DFT results

According to DFT (r2SCAN), CuAu-I-type PdMn has an elastic compliance sum S11 + S12 at 0 K of 6.61 1/TPa, an elastic compliance constant s13 at T = 0 K of -3.70 1/TPa and an elastic compliance constant s33 at T = 0 K of 8.85 1/TPa.
According to DFT (r2SCAN), wurtzite-derived BeSiN2 has an elastic compliance constant s11 at T = 0 K of 2.09 1/TPa, an elastic compliance constant s22 at T = 0 K of 2.27 1/TPa, an elastic compliance constant s33 at T = 0 K of 1.96 1/TPa, an elastic compliance constant s12 at T = 0 K of -0.49 1/TPa, an elastic compliance constant s13 at T = 0 K of -0.23 1/TPa and an elastic compliance constant s23 at T = 0 K of -0.25 1/TPa.
According to DFT (r2SCAN), Cr3AlB4 in Pmmm has an elastic compliance constant s11 at T = 0 K of 2.57 1/TPa, an elastic compliance constant s22 at T = 0 K of 1.99 1/TPa, an elastic compliance constant s33 at T = 0 K of 2.32 1/TPa, an elastic compliance constant s12 at T = 0 K of -0.32 1/TPa, an elastic compliance constant s13 at T = 0 K of -0.42 1/TPa and an elastic compliance constant s23 at T = 0 K of -0.33 1/TPa.
At the r²SCAN+U level, 9R-BaMnO3 in R-3m shows an elastic compliance sum S11 + S12 at 0 K of 3.74 1/TPa, an elastic compliance constant s13 at T = 0 K of -0.66 1/TPa and an elastic compliance constant s33 at T = 0 K of 3.98 1/TPa.
According to DFT (r2SCAN), YRh4B4 in P42/nmc has an elastic compliance sum S11 + S12 at 0 K of 2.18 1/TPa, an elastic compliance constant s13 at T = 0 K of -0.79 1/TPa and an elastic compliance constant s33 at T = 0 K of 3.01 1/TPa.
According to DFT (r2SCAN), orthorhombic ordered Cd0.5Zn0.5S in Pmc21 has an elastic compliance constant s11 at T = 0 K of 14.8 1/TPa, an elastic compliance constant s22 at T = 0 K of 14.4 1/TPa, an elastic compliance constant s33 at T = 0 K of 10.9 1/TPa, an elastic compliance constant s12 at T = 0 K of -6.22 1/TPa, an elastic compliance constant s13 at T = 0 K of -2.85 1/TPa and an elastic compliance constant s23 at T = 0 K of -3.52 1/TPa.
At the DFT (r2SCAN) level, tetragonal CuHfSiAs in P4/nmm shows an elastic compliance sum S11 + S12 at 0 K of 3.90 1/TPa, an elastic compliance constant s13 at T = 0 K of -1.88 1/TPa and an elastic compliance constant s33 at T = 0 K of 7.29 1/TPa.
At the r²SCAN+U level, rhombohedral Nb3TiO6 in R-3 shows an elastic compliance sum S11 + S12 at 0 K of 3.70 1/TPa, an elastic compliance constant s13 at T = 0 K of -1.59 1/TPa and an elastic compliance constant s33 at T = 0 K of 5.22 1/TPa.